Computed values

Zn$_{2}$Ge$_{2}$SbP$_{3}$ (C2)
functional: DFT (r2SCAN)
unit cell volume: 348.8 Å³
number of formula units Z: 2

PdHfGe (P6$_{3}$mc)
functional: DFT (LDA)
unit cell volume: 99.83 Å³
number of atoms in the cell: 6
volume per atom: 16.64 Å³